Simulation summary

r²SCAN+rVV10 shifted to the HSE06 gap gives thallium barium beryllium fluoride (Tl₂BaBe₂F₈) (R-3m, rhombohedral) a refractive index at long wavelengths of 1.68, an electronic permittivity of 2.84, a refractive index at 589 nm of 1.71, a birefringence at long wavelengths of 0.022, a birefringence at 589 nm of 0.027 and a Abbe number of 39.
r²SCAN gives the Sr-Pt-Cu compound SrPt₂Cu₃ (P6/mmm, hexagonal) (remark: without LO-TO splitting) a top optical phonon of 233 cm-1.
r²SCAN+rVV10 gives platinum vanadium selenide (Pt₂VSe₃) (P2₁/m, monoclinic) a states at the Fermi level of 0.48 per eV per atom.
HISS predicts that the Y-Rh-Sn compound YRh₂Sn (I4/mmm, tetragonal) ([110], [001] shear strain component = +3%) has a calculated band gap of 0.0 eV.